Compound  Symmetry  Functional  Result
tetragonal AsSiW  No. 129  DFT-PBE  unit cell volume 93.75 Å³; number of atoms in the cell 6
MnPtBr6  R-3  vdW-DF-cx  unit cell volume (hexagonal axes, Z = 3) 585.0 Å³